- Ca4TiSn3Si4O20 (space group P-1): r2SCAN shifted to the HSE06 gap onset of direct absorption at 1 per μm 5.43 eV, calculated onset above band gap 0.28 eV, onset of direct absorption at 10 per μm 5.59 eV, direct absorption at 589 nm 0.00 per μm, efficiency of an ideal solar cell 0.5 μm thick by direct absorption 0.0 %
- Sr2Ti2Sb2OF2 (space group I4/mmm): r2SCAN density 5.31 g/cm³, energy above competing phases -49 meV/atom, cohesive energy 5.00 eV/atom, states at Fermi level 0.02 per eV per atom
- Ti6VNi5 (space group P2/m): r2SCAN log moment slope with log volume 2.49, hydrostatic bulk modulus 146 GPa
- Sr5P8 (space group C2/m), vacancy on the strontium sublattice, Wyckoff site 2a, (x, y, z) = (0, 0, 0), atomic chemical potentials minimizing the defect formation energy: r2SCAN+rVV10 with HSE06 band edges formation energy with Fermi level at valence band top (charge -2) 4.04 eV
- CsK3Na2Sb2 (space group P3m1): r2SCAN+rVV10 energy above hull 25 meV/atom, cohesive energy 1.99 eV/atom, density 2.87 g/cm³, formation energy with spin-orbit coupling -0.568 eV/atom
- FeAl2 (space group Cmcm): r2SCAN with spin–orbit coupling magnetic anisotropy constant 0.20 MJ/m³, magnetic anisotropy energy 0.050 meV per magnetic atom, magnetic hardness parameter 1.06, bound on the energy product 45 kJ/m³, spin magnetisation 0.48 T
- GaSF (space group R3m), sheet, N = 4 layers: r2SCAN+D3(BJ) (remark: doubtful) work function 2.85 eV
- hexagonal antiperovskite Ba3SbN (space group P63/mmc), (11-20) slab, top layer Ba, then BaSbN, from the bulk band edges: HSE06 surface electron affinity 0.74 eV
- Tl2AgRhF6 (space group Fm-3m): r2SCAN electrons per atom (filled shells, Rh 4d) 7.1, band centre from the valence band top (filled shells, Rh 4d) -1.71 eV, electrons per atom (filled shells, F 2p) 5.6, band centre from the valence band top (filled shells, F 2p) -4.40 eV
- Cs3TlTe4 (space group Immm): r2SCAN+rVV10 energy above hull 91 meV/atom, cohesive energy 2.65 eV/atom, density 4.62 g/cm³, formation energy with spin-orbit coupling -0.804 eV/atom
- ScIn2AlN4 (space group Amm2): PET-OMat-S (machine-learned potential) (remark: without LO-TO splitting) highest zone-center phonon 624 cm-1
- EuV2PoO8 (space group I-4m2), 151Eu Mössbauer spectrum: r2SCAN isomer shift against EuF3 (Eu) -6.7 mm/s
- Al2Si2O7 (space group C2/c), sodium at an interstitial site: r2SCAN, against HSE06's band edges defect's donor level, below the conduction-band bottom 0.86 eV, defect's deepest level, from the nearer band edge 0.86 eV
- InVBr3 (space group Pnma): r2SCAN+U+rVV10 largest spin moment within a sphere 2.57 μB, best other order less best altermagnet -2.5 meV per magnetic atom
- NaBaVF6 (space group P312): sX-LDA magnetic moment 0.22 μB/atom
- Ga2SiS (space group I-42d): r2SCAN bulk modulus 69 GPa
- KCuZrSe3 (space group Cmcm), (001) surface, ending in half a plane of KCuSe over Se, from the bulk band edges: HSE06 surface ionization energy 4.91 eV
- Ag5Cu4 (space group P31m), (10-10) slab, 12.4 Å slab: LDA density of states within about 0.2 eV of the Fermi level 0.288 states/eV per atom
- Sr2Cu3O5 (space group Cmmm): r2SCAN shear modulus 58 GPa, Young's modulus 149 GPa
- NaBa2TlI6 (space group R3): r2SCAN+D4 (remark: doubtful) hole mass (harmonic mean over directions) 4.837 m_e
- LaBi2O4Se (space group P4/mmm): r2SCAN states at the Fermi level 0.18 per eV per atom
- C13H8Br2ClNO (space group P-1): HSE06 calculated band gap 2.91 eV
- AuCrSnS3 (space group Cmcm): r2SCAN mean Bader basin volume (Au) 24.2 Å³, mean Bader basin volume (Cr) 10.1 Å³, mean Bader basin volume (Sn) 19.9 Å³, mean Bader basin volume (S) 23.4 Å³
- Sc4IrGa3 (space group Pmm2): r2SCAN reflectance (450 nm) 42 %, reflectance (550 nm) 49 %, reflectance (633 nm) 56 %, reflectance (650 nm) 57 %